beta-Ca2SiO4 [P21/c] by r²SCAN with HSE06 band edges (remark: only lower bounds) -> p-type Fermi-level pinning energy relative to the valence band maximum 1.07 eV, n-type doping limit (E_CBM − EF) 1.36 eV
Ag2BiSbSe4 [Imma], N replacing Se (N_Se), site 8h at 0 0.0 0.25, in the growth that favours it most by r²SCAN with HSE06 band edges -> formation energy at the VBM for charge state 0 2.96 eV, formation energy at the VBM for charge state -1 2.96 eV
V2PdN [R3m] by r2SCAN -> volume 11.5 Å^3/atom
Mg3MnS4 [P2/c] by r2SCAN -> B/G ratio 1.49, vl 7.12 km/s, shear sound velocity 4.24 km/s, average sound speed v_avg 4.69 km/s, Debye temperature 537 K, minimal lattice thermal conductivity (k_min) 1.3 W/m·K
FeZn2 [Cmcm], (001) surface plane, 4.2 Å film by r2SCAN -> work function 4.52 eV
ClN2Sr2 [C2/c], -2% biaxial strain in the (001) plane by r2SCAN -> min. optical phonon freq. at Γ (imag. as negative) 86.92 cm-1
La6PtZn5 [Cmmm] by r2SCAN -> wavelength of the reflectance dip 660 nm, reflectivity at the dip 58 %
MgPb3Se4 [R-3m] by PBEsol -> density ρ 7.566 g/cm3, ⟨dNN⟩ 2.945 Å, length of lattice vector a 4.197 Å, length of lattice vector c 41.51 Å, mean distance between the magnesium site and the 6 closest atoms 2.811 Å
O8SnZr3 [P-43m], (100) surface plane by r2SCAN -> surface energy σ 1.56 J/m²
H-LaBO3 [P21/m] by r2SCAN -> G-modulus 45 GPa, modulus of elasticity 119 GPa
CoMn2O4Si [Cm] by r²SCAN+U -> elastic stiffness constant C11 133 GPa, elastic stiffness constant C12 89.5 GPa, elastic stiffness constant C13 90.5 GPa, elastic stiffness constant C22 194 GPa, elastic stiffness constant C23 91.6 GPa, elastic stiffness constant C33 108 GPa
amorphous O0.6364La0.1818Hf0.1818, C replacing O (C_O), mean over sites by HSE06 (remark: this method failed its lab check; a learned potential made the glass) -> (−1/−2) thermodynamic transition level above the valence band edge 3.38 eV, (−1/−2) thermodynamic transition level below the conduction band edge 1.96 eV, (+1/−1) thermodynamic transition level above the valence band edge 3.50 eV, (+1/−1) thermodynamic transition level below the conduction band edge 1.83 eV, (0/−2) thermodynamic transition level above the valence band edge 3.49 eV, (0/−2) thermodynamic transition level below the conduction band edge 1.84 eV
Na3VB6O13 [P212121] by HSE06 (remark: it relaxed far from the starting structure) -> formation enthalpy -2.47 eV atom⁻¹
PdAuTeO6 [C2/c] by r2SCAN -> abs(m_spin) on Au (SOC) 0.34 μB
BiO3Y [Pnma], Bi interstitial (Bi_i), in the growth that favours it most by r²SCAN with HSE06 band edges (remark: further charges may be stable) -> formation energy ΔEf with the Fermi level at the center of the bandgap 5.80 eV
F6FeKPd [P312] by r²SCAN+U -> energy above hull (E_hull) 35 meV per atom, density ρ 3.55 g/cm3